Computed values

formula, symmetry, system, method, density of electronic states g(E) within roughly 0.2 eV on either side of the Fermi level [states/eV per atom], average electron speed at the Fermi level [10⁵ m/s], spin polarization near E_F [%], largest on-site spin moment [Bohr magnetons]
CoCuAl2, P4/mmm, on the lattice of RuCuAl2, DFT-LDA, 0.491, 4.801, -18.31, 0.447